DFT results

Calculations on AgMg2InTe4 (I-42m) with r2SCAN yield a r2SCAN high-frequency relative permittivity of 6.67.